| compound | symmetry | theory | result |
|---|---|---|---|
| Cl7K3Th | Cm | r2SCAN+rVV10 | electric field gradient Vzz at Th 4.40 ×10²¹ V/m²; Th quadrupolar asymmetry parameter ηQ 0.09; Th quadrupolar coupling magnitude 331 MHz; highest pure quadrupole resonance frequency of thorium 99.2 MHz |
| FeMoP | P-62m | DFT-r2SCAN | electric field gradient Vzz at Mo -7.52 ×10²¹ V/m²; Mo quadrupolar asymmetry parameter ηQ 0.20; Mo quadrupolar coupling magnitude 4.00 MHz; highest pure quadrupole resonance frequency of molybdenum 1.19 MHz; electric field gradient Vzz at Fe -1.14 ×10²¹ V/m²; Fe quadrupolar asymmetry parameter ηQ 0.94 |
| Ag2InPt | P4/mmm | DFT-r2SCAN | electric field gradient Vzz at Ag 6.94 ×10²¹ V/m²; Ag quadrupolar asymmetry parameter ηQ 0.63; electric field gradient Vzz at In 8.22 ×10²¹ V/m²; In quadrupolar asymmetry parameter ηQ 0.00; In quadrupolar coupling magnitude 153 MHz; highest pure quadrupole resonance frequency of indium 25.6 MHz |
| CuGaTiTe3 | P21/m | r2SCAN+rVV10 | electric field gradient Vzz at Cu 1.25 ×10²¹ V/m²; Cu quadrupolar asymmetry parameter ηQ 0.57; Cu quadrupolar coupling magnitude 6.64 MHz; highest pure quadrupole resonance frequency of copper 3.50 MHz; electric field gradient Vzz at Ga 3.54 ×10²¹ V/m²; Ga quadrupolar asymmetry parameter ηQ 0.73 |
| Pd2PtZn3 | P4/mmm | DFT-r2SCAN | electric field gradient Vzz at Pd 5.75 ×10²¹ V/m²; Pd quadrupolar asymmetry parameter ηQ 0.00; Pd quadrupolar coupling magnitude 91.8 MHz; highest pure quadrupole resonance frequency of palladium 27.5 MHz |
| Pd5PtTi2 | Pbam | DFT-r2SCAN | electric field gradient Vzz at Ti 0.49 ×10²¹ V/m²; Ti quadrupolar asymmetry parameter ηQ 0.27; Ti quadrupolar coupling magnitude 2.93 MHz; highest pure quadrupole resonance frequency of titanium 0.623 MHz |
| AlY3 | Pmmn | DFT-r2SCAN | electric field gradient Vzz at Al 1.04 ×10²¹ V/m²; Al quadrupolar asymmetry parameter ηQ 0.45; Al quadrupolar coupling magnitude 3.69 MHz; highest pure quadrupole resonance frequency of aluminum 1.07 MHz |
| Hf4ZnC3 | P63/mmc | DFT-r2SCAN | electric field gradient Vzz at Zn -12.9 ×10²¹ V/m²; Zn quadrupolar asymmetry parameter ηQ 0.00; Zn quadrupolar coupling magnitude 37.9 MHz; highest pure quadrupole resonance frequency of zinc 11.4 MHz |
| Ir6RuTi | P4/mmm | DFT-r2SCAN | electric field gradient Vzz at Ti -0.27 ×10²¹ V/m²; Ti quadrupolar asymmetry parameter ηQ 0.00; Ti quadrupolar coupling magnitude 1.63 MHz; highest pure quadrupole resonance frequency of titanium 0.349 MHz; electric field gradient Vzz at Ru 3.06 ×10²¹ V/m²; Ru quadrupolar asymmetry parameter ηQ 0.00 |
| Cr2NiS4 | Fd-3m | DFT-r2SCAN | electric field gradient Vzz at Ni 0.00 ×10²¹ V/m²; electric field gradient Vzz at Cr -0.14 ×10²¹ V/m²; Cr quadrupolar asymmetry parameter ηQ 0.00; Cr quadrupolar coupling magnitude 0.521 MHz; highest pure quadrupole resonance frequency of chromium 0.261 MHz; electric field gradient Vzz at S 2.39 ×10²¹ V/m² |
| GaTi2Zn3 | Pmm2 | DFT-r2SCAN | electric field gradient Vzz at Ga 6.37 ×10²¹ V/m²; Ga quadrupolar asymmetry parameter ηQ 0.06; Ga quadrupolar coupling magnitude 26.3 MHz; highest pure quadrupole resonance frequency of gallium 13.2 MHz |
| Sr2Cu3O5 | Immm | DFT-r2SCAN | electric field gradient Vzz at Sr -4.67 ×10²¹ V/m²; Sr quadrupolar asymmetry parameter ηQ 0.97; Sr quadrupolar coupling magnitude 34.5 MHz; highest pure quadrupole resonance frequency of strontium 5.28 MHz |